Calculations on a neutral Cd vacancy in MgCdGe2As4 (I-4) (Cd-rich) with r²SCAN+rVV10 yield a defect formation energy without geometry optimisation of 3.04 eV and a ΔM_tot of 0.0 μB. Calculations on ordered LaCu₂Sn₁.₅Ge₀.₅ (P-4m2, #115) with r2SCAN yield a resistivity × MFP, worst axis of 25.7 ×10⁻¹⁶ Ω m². Calculations on Rb₅As₂Br₂ (Cmce, #64) with r²SCAN+rVV10 yield a highest magnetic moment on any atom of 0.15 μB, a saturation magnetization of 0.00 T and an energy change from FM to the most stable non-FM ordering of -3 meV per magnetic atom. With HISS, we obtain for S substituting for I (site 1 of 2) in a sheet of ZrI2 (1 in 24) a computed largest gap near EF of 0.840 eV, a computed E_gap (HOMO-LUMO) of 0.840 eV, a total spin moment ms of the cell of 1 μB and a maximum spin magnetic moment on a single atom of 0.678 μB. With GFN1-xTB (tight binding), we obtain for Bi₂Se (P-3m1, #164) (under +0.75% shear between [11-20] and [1-100]) an elastic strain energy of 0.227 meV per atom and a shearing stress of 0.343 GPa. Calculations on CuTa₂O₆ (copper(II) tantalate) (Imm2, #44) with r2SCAN (remark: has imaginary modes) yield a minimum phonon frequency (negative if imaginary) of -22 cm⁻¹ and a maximum phonon frequency of 942 cm⁻¹. Calculations on sylvanite (AgAuTe₄) with HSE06+SOC yield a σ/τ at zero doping and T = 300 K of 0.43 ×10¹⁸ per Ω m s, a σ/τ at zero doping and T = 600 K of 2.1 ×10¹⁸ per Ω m s and a σ/τ at zero doping and T = 900 K of 5.3 ×10¹⁸ per Ω m s. Calculations on Cd(0001) bonded to HfO₂(110) (polar orthorhombic hafnia structure) with r²SCAN+rVV10 with HSE06 band edges yield a Schottky barrier to the conduction band of 2.40 eV. Calculations on a (0 1 0)-oriented Cs₂PbSbH surface (P2₁/m, #11) (slab thickness = 11.6 Å) with rMS-RPBEl (remark: doubtful: it includes the strain energy of another functional's geometry) yield a surface formation energy of 0.22 J m-2. Calculations on ZrPtZn₁₁ (C2/m, #12) with r2SCAN yield a C_abs/V of a small sphere in water (400–700 nm) of 13 μm²/μm³ and a C_abs/V of a small sphere in water (700–1350 nm) of 4.5 μm²/μm³. With r2SCAN, we obtain for Sc3CrRu4 (P4/mmm) a DOS at the Fermi level of 0.65 per eV per atom. Calculations on La2InAl3 (Fmmm) with r2SCAN yield a resistivity × MFP, worst axis of 29.0 ×10⁻¹⁶ Ω m².